Calculations on NiCuSe2S2 (space group P2/m) with DFT-PBE yield a cell volume (6 atoms) of 108.9 Å³.
With rev-vdW-DF2, we obtain for SiBiS (space group C2/m) a volume of the unit cell (Z = 4) of 316.3 Å³.
Calculations on TiRh4Zn2Ga (space group P4/mmm) with DFT (r2SCAN) yield a unit cell volume of 108.5 Å³ and a number of atoms in the cell of 8.
With DFT (r2SCAN), we obtain for C4Hg5Mo4Nb2Pd (space group P-3m1, #164) a unit cell volume (32 atoms) of 483.8 Å³.
With PET-OMat-S+D3(BJ) (machine-learned potential), we obtain for 3C-CSi a unit cell volume of 82.04 Å³ and a number of atoms in the cell of 8.
Calculations on B3Nb2Zr2 (space group C2/m, #12) with DFT (r2SCAN) yield a conventional cell volume of 209.4 Å³ and a number of formula units Z of 2.
With rSCAN, we obtain for CdSnP2 (space group P-4m2) a unit cell volume (4 atoms) of 101.7 Å³.
Calculations on Cd4Hg2SSe2Te3 (space group C2, #5) with DFT-PBEsol (remark: doubtful: it relaxed to a cell whose proportions differ from the given one's by over 8%) yield a cell volume V of 734.1 Å³ and a number of atoms in the cell of 24.
Calculations on Ag47Sc46Ta15 (space group Fm-3m, #225) with DFT (r2SCAN) yield a cell volume V (432 atoms) of 8493 Å³ and a volume per atom of 19.66 Å³.
Calculations on Hf2SSeSi2 (space group P4mm, #99) with N12 yield a unit cell volume of 98.95 Å³ and a number of atoms in the cell of 6.
Calculations on BiCs2S6Ta (space group Fm-3m, #225) with PET-OMAD-S (machine-learned potential) yield a unit-cell volume (40 atoms) of 1086 Å³.
With r2SCAN-L, we obtain for Al7As6InN2 (space group Pmm2, #25) a unit-cell volume of 315.5 Å³, a number of atoms in the cell of 16 and a volume per atom of 19.72 Å³.
With r2SCAN+rVV10, we obtain for HgSnAs2 (space group R-3m) a volume of the conventional unit cell (hexagonal axes, Z = 3) of 271.6 Å³ and a volume per atom of 22.63 Å³.
With DFT-PBE, we obtain for ordered HfGe0.5Sn0.5 (space group P3m1, #156) a unit-cell volume (8 atoms) of 207.9 Å³ and a volume per atom of 25.98 Å³.
Calculations on Cd2Ga3InO8 (space group R-3m, #166) with MACE-MPA-0 (machine-learned potential) yield a volume of the conventional unit cell (hexagonal axes) of 524.1 Å³, a number of formula units Z of 3 and a volume per atom of 12.48 Å³.
With PET-OMat-S (machine-learned potential), we obtain for Ge4Ir3Pd (space group Pm, #6) a unit cell volume of 129.2 Å³, a number of atoms in the cell of 8 and a volume per atom of 16.16 Å³.
With MS1, we obtain for BCd2Cl2CsO3 (space group R32, #155) a cell volume V (hexagonal axes) of 747.2 Å³ and a number of formula units Z of 3.
Calculations on AgBr2Rb (space group P-3m1, #164) with DFT-PBEsol yield a cell volume V of 119.3 Å³ and a number of atoms in the cell of 4.
Calculations on Ag5S4Sb (space group Cmc21, #36) with DFT-PBEsol yield a conventional cell volume (40 atoms) of 798.6 Å³ and a volume per atom of 19.96 Å³.
Calculations on Cs2AgF4 (space group Cmce) with DFT-PBEsol yield a cell volume V (Z = 4) of 580.2 Å³.
Calculations on MoSe3Y (space group P-1, #2) with r2SCAN+rVV10 yield a cell volume of 1421 Å³, a number of formula units Z of 12 and a volume per atom of 23.68 Å³.
With optB86b-vdW, we obtain for CaMgN4Sr2Zn2 (space group Amm2, #38) a volume of the conventional unit cell (Z = 2) of 337.4 Å³.
Calculations on C2Ta3 (space group C2/m, #12) with DFT-PBE yield a unit cell volume (Z = 8) of 517.2 Å³.
With DFT-PBEsol, we obtain for BaMgSe2 (space group P63/mmc) a volume of the unit cell (8 atoms) of 213.3 Å³.
With DFT-PBEsol, we obtain for BrCl3Cs2Mg (space group Immm, #71) a conventional cell volume (Z = 2) of 450.1 Å³.
With DFT (r2SCAN), we obtain for Ir2(SeO3)3 (space group P63/m) a conventional cell volume (Z = 2) of 496.7 Å³.
With hybrid DFT (HSE06), we obtain for Ga3HfNb3Ti3Zr2 (space group Cmm2, #35) a unit-cell volume (Z = 2) of 434.8 Å³.
Calculations on Cr2Ir (space group Cmcm, #63) with DFT-PBEsol yield a unit cell volume of 148.0 Å³, a number of formula units Z of 4 and a volume per atom of 12.34 Å³.
With r2SCAN+rVV10, we obtain for MnS3Sn (space group Pnma, #62) a volume of the unit cell (Z = 4) of 402.4 Å³.
With DFT (r2SCAN), we obtain for Ca2CdSbBi (space group Cmc21) a volume of the unit cell of 610.4 Å³, a number of atoms in the cell of 20 and a volume per atom of 30.52 Å³.
Calculations on GeNbPt (space group Pnma, #62) with DFT-PBEsol yield a cell volume V of 188.9 Å³ and a number of atoms in the cell of 12.
Calculations on Sr5LaMg6 (space group Immm) with DFT (r2SCAN) yield a unit cell volume (24 atoms) of 863.3 Å³ and a volume per atom of 35.97 Å³.